Computed values

Compound, Symmetry, Functional, Formation enthalpy [eV atom⁻¹]
monoclinic BaCrO6Te, "C2, monoclinic", r2SCAN, -2.1